Computed values

ZrCuSiAs in P4/nmm, no. 129
functional: r2SCAN, harmonic
band-edge frequency ratio f$_{upper}$/f$_{lower}$ of the first phononic bandgap calculated with r2SCAN (1 if no gap exists): 1
DFT-r2SCAN zero point energy: 36.7 meV atom⁻¹
entropy of lattice vibrations at 298 K at the r2SCAN level: 116.4 J/(mol K)

CaAu$_{10}$Al$_2$ in Fmmm, no. 69
functional: DFT (r2SCAN)
energy above the hull (EAH): 11 meV atom⁻¹
E$_{coh}$: 3.70 eV/atom
DOS at E$_F$: 0.28 per eV per atom
unrenormalised electronic heat capacity coefficient: 8.6 mJ/(mol K²)
mass per unit volume: 14.03 g/cm^3
heat of formation with spin-orbit effects included: -0.361 eV/atom

ScMg2In in Amm2
functional: DFT (r2SCAN)
energy above the hull (EAH): 29 meV atom⁻¹
E$_{coh}$: 2.73 eV/atom
DOS at E$_F$: 0.42 per eV per atom
unrenormalised electronic heat capacity coefficient: 3.96 mJ/(mol K²)
mass per unit volume: 3.88 g/cm^3

Ca$_2$Sc$_2$Sb$_2$P in I4/mmm, no. 139
functional: r2SCAN+rVV10
energy above the hull (EAH): 98 meV atom⁻¹
E$_{coh}$: 4.37 eV/atom
DOS at E$_F$: 0.60 per eV per atom
unrenormalised electronic heat capacity coefficient: 9.80 mJ/(mol K²)
mass per unit volume: 3.90 g/cm^3
heat of formation with spin-orbit effects included: -1.224 eV/atom

La8InBi5 in I-4
functional: r2SCAN+rVV10
energy above the hull (EAH): 20 meV atom⁻¹
E$_{coh}$: 4.55 eV/atom
DOS at E$_F$: 0.79 per eV per atom
unrenormalised electronic heat capacity coefficient: 25.9 mJ/(mol K²)
mass per unit volume: 7.89 g/cm^3
heat of formation with spin-orbit effects included: -1.019 eV/atom

Lu$_3$ScTi$_2$Co$_6$ in Cm, no. 8
functional: PBEsol+DMFT
γ: 40.73 mJ/(mol K²)

Cu3N in Pm-3m
functional: DFT (r2SCAN)
phonon entropy S$_{ph}$(50 K): 14.8 J/(mol K)
phonon entropy S$_{ph}$(100 K): 44.4 J/(mol K)
phonon entropy S$_{ph}$(200 K): 88.8 J/(mol K)
phonon entropy S$_{ph}$(298 K): 120.0 J/(mol K)
phonon entropy S$_{ph}$(600 K): 182.8 J/(mol K)
phonon entropy S$_{ph}$(1000 K): 232.0 J/(mol K)

MgAu10 in C2/m
functional: DFT (r2SCAN)
energy above the hull (EAH): 0.0 meV atom⁻¹
E$_{coh}$: 3.42 eV/atom
DOS at E$_F$: 0.26 per eV per atom
unrenormalised electronic heat capacity coefficient: 6.8 mJ/(mol K²)
mass per unit volume: 17.25 g/cm^3
heat of formation with spin-orbit effects included: -0.156 eV/atom

rubidium tetrafluoroaurate(III) (RbAuF4) in I4/mcm, no. 140
functional: DFT (r2SCAN)
phonon entropy S$_{ph}$(50 K): 42.6 J/(mol K)
phonon entropy S$_{ph}$(100 K): 90.0 J/(mol K)
phonon entropy S$_{ph}$(200 K): 159.0 J/(mol K)
phonon entropy S$_{ph}$(298 K): 207.6 J/(mol K)
phonon entropy S$_{ph}$(600 K): 304.2 J/(mol K)
phonon entropy S$_{ph}$(1000 K): 378.6 J/(mol K)

RbHo$_2$Cu$_3$S$_5$ in Cmcm, no. 63
functional: DFT (r2SCAN)
phonon entropy S$_{ph}$(50 K): 56 J/(mol K)
phonon entropy S$_{ph}$(100 K): 148 J/(mol K)
phonon entropy S$_{ph}$(200 K): 294 J/(mol K)
phonon entropy S$_{ph}$(298 K): 393 J/(mol K)
phonon entropy S$_{ph}$(600 K): 579 J/(mol K)
phonon entropy S$_{ph}$(1000 K): 717 J/(mol K)

IrPdSi in F-43m, no. 216
functional: PBEsol+DMFT
γ: 2.646 mJ/(mol K²)

Ca$_2$In$_3$Ga$_2$ in C2/m, no. 12
functional: DFT (r2SCAN)
energy above the hull (EAH): 84 meV atom⁻¹
E$_{coh}$: 2.88 eV/atom
DOS at E$_F$: 0.45 per eV per atom
unrenormalised electronic heat capacity coefficient: 7.42 mJ/(mol K²)
mass per unit volume: 5.48 g/cm^3